Calculated properties

GFN1-xTB (tight binding) predicts that InAl4P4Sb (Imm2) has a volume of the conventional unit cell (20 atoms) of 463.2 Å³.
SevenNet-l3i5 (machine-learned potential) gives NaAlSiS4 (I-4) a volume of the conventional unit cell of 338.6 Å³ and a number of formula units Z of 2.
MACE-MPA-0 (machine-learned potential) gives CaAuP (P63/mmc) a volume of the conventional unit cell (Z = 2) of 125.3 Å³.
r2SCAN+U+rVV10 predicts that CrTiF8 (P-1) has a volume of the conventional unit cell (10 atoms) of 121.0 Å³ and a volume per atom of 12.10 Å³.
r²SCAN predicts that ordered Fe3Ga0.2Al0.8 (P4/mmm) has a volume of the conventional unit cell of 241.6 Å³ and a number of atoms in the cell of 20.
PET-MAD-S 1.6+D3(BJ) (machine-learned potential) predicts that wurtzite ZnO has a volume of the conventional unit cell of 46.74 Å³ and a number of formula units Z of 2.
SOGGA predicts that Ta2V3Mn (R-3m) has a volume of the conventional unit cell (hexagonal axes) of 253.6 Å³, a number of formula units Z of 3 and a volume per atom of 14.09 Å³.
PBE predicts that NdMn6Si3Ge3 (P3m1) has a volume of the conventional unit cell (Z = 1) of 183.1 Å³ and a volume per atom of 14.09 Å³.
SevenNet-l3i5 (machine-learned potential) gives rutile TiO2 (P42/mnm) a volume of the conventional unit cell (6 atoms) of 64.21 Å³.
PET-OMat-S (machine-learned potential) gives AuPt2Sn (P4/mmm) a volume of the conventional unit cell of 70.13 Å³ and a number of formula units Z of 1.
MACE-MPA-0+D3(BJ) (machine-learned potential) gives PtSnS (P213) a volume of the conventional unit cell of 232.3 Å³ and a number of formula units Z of 4.
r²SCAN gives Rb2Na4Ag2S3O (Pm) a volume of the conventional unit cell of 317.2 Å³ and a number of formula units Z of 1.